Calculated properties

Sb4Se3Te3 [Pm], sheet, 2 layers / PBE+D3(BJ) (remark: doubtful) / cleavage energy E_cl: 0.42 J/m²